Computed values

DFT-r2SCAN gives PdNbZr₂ (#123) a conventional cell volume (4 atoms) of 77.26 Å³.